- monoclinic hafnium iron copper phosphide Hf₄FeCuP₂ in Pm, +3% [001] uniaxial strain, lateral dimensions fixed: PBEsol+DMFT coefficient of the T-linear term in the electronic heat capacity 13.760 mJ/(mol K²)